Simulation summary

Task: estimate the DFT (r2SCAN) result for MgCdSi2As4 in I-4 (evaluated at temperature T = 600 K).
Answer: median free path (heat carriers) 120 nm, median speed (heat carriers) 2.5 km/s and median lifetime (heat carriers) 38 ps

Task: estimate the DFT (r2SCAN) result for ordered Ga0.5Al0.5N in Pmc2_1 (evaluated at temperature T = 600 K).
Answer: median free path (heat carriers) 200 nm, median speed (heat carriers) 4.7 km/s and median lifetime (heat carriers) 39 ps

Q: What does r2SCAN+U give for indium chromium fluoride (InCrF6) in R-3 (evaluated at temperature T = 300 K)?
A: The median free path (heat carriers) is 29 nm, the median speed (heat carriers) is 3.1 km/s and the median lifetime (heat carriers) is 8.9 ps.

Q: What does r2SCAN+rVV10 give for Ge2SbS3 in P21/m (at 600 K)?
A: The median free path (heat carriers) is 5.2 nm, the median speed (heat carriers) is 1.9 km/s and the median lifetime (heat carriers) is 2.3 ps.

Task: estimate the r2SCAN+rVV10 result for InSb-IV in Cmcm (at 300 K).
Answer: median free path (heat carriers) 6.9 nm, median speed (heat carriers) 1.8 km/s and median lifetime (heat carriers) 3.4 ps

Task: estimate the DFT (r2SCAN) result for beta-Ta in P4_2/mnm (evaluated at temperature T = 600 K).
Answer: median free path (heat carriers) 19 nm, median speed (heat carriers) 2.0 km/s and median lifetime (heat carriers) 9.2 ps

Task: estimate the DFT (r2SCAN) result for ordered Mg0.25Zn0.75S in I-42m (evaluated at temperature T = 600 K).
Answer: median free path (heat carriers) 130 nm, median speed (heat carriers) 2.9 km/s and median lifetime (heat carriers) 40 ps

Task: estimate the DFT (r2SCAN) result for HoOCl in P4/nmm (evaluated at temperature T = 300 K).
Answer: median free path (heat carriers) 8.8 nm, median speed (heat carriers) 2.6 km/s and median lifetime (heat carriers) 4.0 ps

Q: What does DFT (r2SCAN) give for Mg2ZnWN4 in I-42m (at 600 K)?
A: The median free path (heat carriers) is 76 nm, the median speed (heat carriers) is 3.4 km/s and the median lifetime (heat carriers) is 21 ps.

Task: estimate the r2SCAN+rVV10 result for ordered Hg0.5Zn0.5Te in Pna2_1 (evaluated at temperature T = 300 K).
Answer: median free path (heat carriers) 30 nm, median speed (heat carriers) 1.4 km/s and median lifetime (heat carriers) 26 ps

Task: estimate the r2SCAN+rVV10 result for Rb2SeCl6 in Fm-3m (evaluated at temperature T = 300 K).
Answer: median free path (heat carriers) 4.1 nm, median speed (heat carriers) 1.8 km/s and median lifetime (heat carriers) 2.4 ps

Task: estimate the DFT (r2SCAN) result for calcium iridium oxide (Ca4IrO6) in R-3c (evaluated at temperature T = 600 K).
Answer: median free path (heat carriers) 8.1 nm, median speed (heat carriers) 3.1 km/s and median lifetime (heat carriers) 1.9 ps